DFT results

Task: estimate the DFT (r2SCAN) result for Mo5Pt4 in I4/mmm.
Answer: permittivity at 633 nm (ε1) -6.6 and permittivity at 633 nm (ε2) 33

Q: What does r²SCAN+rVV10 give for C16H18O4 in P-1?
A: The mean Bader basin volume (C) is 7.3 Å³, the mean Bader basin volume (H) is 6.0 Å³ and the mean Bader basin volume (O) is 17.2 Å³.